Computed values

formula; symmetry; functional; result
RbBaMoF6; P-31c; r2SCAN+U; "quadrupole coupling size (Ba) 84.9 MHz; highest NQR line (Ba) 42.4 MHz; field gradient Vzz (Mo) 3.08 ×10²¹ V/m²; field gradient's asymmetry (Mo) 0.00; quadrupole coupling size (Mo) 1.64 MHz; highest NQR line (Mo) 0.491 MHz"
rhombohedral K3Tl4InI8; R-3m; r2SCAN+rVV10; "quadrupole coupling size (In) 1.25 MHz; highest NQR line (In) 0.208 MHz"
tetragonal TiCo2Au; P4/mmm; r2SCAN meta-GGA; "quadrupole coupling size (Co) 10.5 MHz; highest NQR line (Co) 2.24 MHz"
monoclinic Ag2CoV2S6; C2/m; r2SCAN meta-GGA; "quadrupole coupling size (V) 6.95 MHz; highest NQR line (V) 1.35 MHz"
monoclinic MgAl2TeS6; C2/c; r2SCAN meta-GGA; "quadrupole coupling size (Al) 6.47 MHz; highest NQR line (Al) 1.93 MHz; field gradient Vzz (Te) 16.4 ×10²¹ V/m²; field gradient's asymmetry (Te) 0.62"
rhombohedral K3Sc3PaS8; R-3m; r2SCAN+rVV10; "quadrupole coupling size (Sc) 2.66 MHz; highest NQR line (Sc) 0.556 MHz"
orthorhombic Y3MgRuIr2Zn2; Amm2; r2SCAN meta-GGA; "quadrupole coupling size (Ru) 47.2 MHz; highest NQR line (Ru) 13.0 MHz; field gradient Vzz (Zn) -2.40 ×10²¹ V/m²; field gradient's asymmetry (Zn) 0.46; quadrupole coupling size (Zn) 7.08 MHz; highest NQR line (Zn) 2.04 MHz"
orthorhombic TiMoB3; Cmcm; r2SCAN meta-GGA; "quadrupole coupling size (Mo) 1.81 MHz; highest NQR line (Mo) 0.537 MHz"
CaMnTeO6; P312; r2SCAN+U; "quadrupole coupling size (Mn) 6.29 MHz; highest NQR line (Mn) 1.89 MHz; field gradient Vzz (Te) 3.77 ×10²¹ V/m²; field gradient's asymmetry (Te) 0.02; field gradient Vzz (O) -9.48 ×10²¹ V/m²; field gradient's asymmetry (O) 0.91"
hexagonal LuAuIn; P-62m; r2SCAN meta-GGA; "quadrupole coupling size (In) 123 MHz; highest NQR line (In) 19.9 MHz"
triclinic CuAu3Ga; P-1; r2SCAN meta-GGA; "quadrupole coupling size (Ga) 15.2 MHz; highest NQR line (Ga) 8.26 MHz"
tetragonal Mg2Ir5GeB2; P4/mbm; r2SCAN meta-GGA; "quadrupole coupling size (Ge) 44.1 MHz; highest NQR line (Ge) 7.35 MHz; field gradient Vzz (B) 0.25 ×10²¹ V/m²; quadrupole coupling size (B) 0.249 MHz"
tetragonal ZrZnGe2; P4/nmm; r2SCAN meta-GGA; "quadrupole coupling size (Zn) 0.769 MHz; highest NQR line (Zn) 0.231 MHz"
tetragonal Nb2VGa2; P4/mbm; r2SCAN meta-GGA; "quadrupole coupling size (V) 1.64 MHz; highest NQR line (V) 0.351 MHz; field gradient Vzz (Ga) -1.87 ×10²¹ V/m²; field gradient's asymmetry (Ga) 0.52; quadrupole coupling size (Ga) 7.73 MHz; highest NQR line (Ga) 4.04 MHz"
rhombohedral Li3CaCoN3; R-3; r2SCAN meta-GGA; "quadrupole coupling size (Ca) 1.92 MHz; highest NQR line (Ca) 0.411 MHz; field gradient Vzz (Co) 10.1 ×10²¹ V/m²; field gradient's asymmetry (Co) 0.00; quadrupole coupling size (Co) 103 MHz; highest NQR line (Co) 22.0 MHz"
Na2InPuBr8; P2/m; r2SCAN+U; "quadrupole coupling size (In) 149 MHz; highest NQR line (In) 24.7 MHz"
monoclinic C18H22I2N2O7; C2; r2SCAN+rVV10; "quadrupole coupling size (I) 1835 MHz; highest NQR line (I) 550 MHz"
HfPt2Zn; I4/mmm; r2SCAN meta-GGA; "quadrupole coupling size (Zn) 1.69 MHz; highest NQR line (Zn) 0.507 MHz"
orthorhombic Y3SbS; Pnma; r2SCAN+rVV10; "quadrupole coupling size (S) 3.03 MHz; highest NQR line (S) 1.59 MHz"
tetragonal CoNiCu; P4/nmm; r2SCAN meta-GGA; "quadrupole coupling size (Ni) 2.29 MHz; highest NQR line (Ni) 1.15 MHz; field gradient Vzz (Cu) 0.23 ×10²¹ V/m²; field gradient's asymmetry (Cu) 0.00; quadrupole coupling size (Cu) 1.22 MHz; highest NQR line (Cu) 0.608 MHz"
ThMgSn; I4/mmm; r2SCAN meta-GGA; "quadrupole coupling size (Mg) 2.65 MHz; highest NQR line (Mg) 0.791 MHz; field gradient Vzz (Sn) 5.40 ×10²¹ V/m²; field gradient's asymmetry (Sn) 0.00"
K2Mo2O7; C2/m; r2SCAN meta-GGA; "quadrupole coupling size (Mo) 2.10 MHz; highest NQR line (Mo) 0.622 MHz"
Ce(SO4)(OH); P21/c; r2SCAN+U; "quadrupole coupling size (S) 2.28 MHz; highest NQR line (S) 1.22 MHz"
tetragonal Ba2Pt4CuAs3; P-4m2; r2SCAN meta-GGA; "quadrupole coupling size (Cu) 11.8 MHz; highest NQR line (Cu) 5.91 MHz"
orthorhombic Sr3MgIn2; Cmmm; r2SCAN meta-GGA; "quadrupole coupling size (In) 55.5 MHz; highest NQR line (In) 9.09 MHz"
trigonal BaPtSbO6; P312; r2SCAN meta-GGA; "quadrupole coupling size (Sb) 120 MHz; highest NQR line (Sb) 35.5 MHz; field gradient Vzz (O) -11.3 ×10²¹ V/m²; field gradient's asymmetry (O) 0.88; quadrupole coupling size (O) 6.99 MHz; highest NQR line (O) 1.89 MHz"
Ba2Ag4Au3In; P-4m2; r2SCAN meta-GGA; "quadrupole coupling size (In) 218 MHz; highest NQR line (In) 36.4 MHz"
TlUO2(HSeO3)(SeO3); P21/c; r2SCAN meta-GGA; "quadrupole coupling size (H) 0.204 MHz; highest NQR line (H) 0.161 MHz"
Ba2OBrF; P3m1; r2SCAN+rVV10; "quadrupole coupling size (Br) 24.5 MHz; highest NQR line (Br) 12.3 MHz; field gradient Vzz (F) -0.65 ×10²¹ V/m²; field gradient's asymmetry (F) 0.00"
monoclinic Nb8V2Mo; C2/m; r2SCAN meta-GGA; "quadrupole coupling size (Mo) 1.13 MHz; highest NQR line (Mo) 0.337 MHz"
orthorhombic CoNi; Pnma; r2SCAN meta-GGA; "quadrupole coupling size (Ni) 0.785 MHz; highest NQR line (Ni) 0.402 MHz"
orthorhombic MgPtZn2; Pnma; r2SCAN meta-GGA; "quadrupole coupling size (Zn) 26.7 MHz; highest NQR line (Zn) 7.34 MHz"